crystal & space group & theory & result \\
\hline
Mn2As & P4/nmm & DFT (r2SCAN) & EFG Vzz (As) -1.04 ×10²¹ V/m²; electric field gradient asymmetry η at the arsenic nucleus 0.00; As quadrupolar coupling magnitude 7.81 MHz; highest-frequency As NQR line 3.90 MHz \\
SrCa3Al8 & R3m & DFT (r2SCAN) & C_abs/V of a small sphere in water (400–700 nm) 18 μm²/μm³; C_abs/V of a small sphere in water (700–1350 nm) 5.3 μm²/μm³ \\